Computed values

According to r²SCAN+rVV10, C<sub>11</sub>H<sub>9</sub>ClN<sub>2</sub>O<sub>2</sub> (P-1, triclinic) has a shear modulus of 5.4 GPa, a Young's modulus of 14.2 GPa, a Poisson's ratio ν of 0.32, a calculated density of 1.55 g/cc, a bulk modulus B of 11.6 GPa and a universal anisotropy index A^U of 9.4.